{"compound": "In3Se2S2", "space_group": "P-1", "method": "DFT-r2SCAN", "volume of the unit cell [Å³]": 168.3, "number of formula units Z": 1}
{"compound": "Mn2CoGe", "space_group": "I-4m2", "method": "DFT-r2SCAN", "unit cell volume (8 atoms) [Å³]": 99.60}
{"compound": "C-type Dy2O3", "method": "optB88-vdW", "volume of the conventional unit cell (80 atoms) [Å³]": 1206}
{"compound": "NaCaMgFeSi4O12", "space_group": "C2", "method": "r2SCAN+U", "unit cell volume (Z = 2) [Å³]": 434.8, "volume per atom [Å³]": 10.87}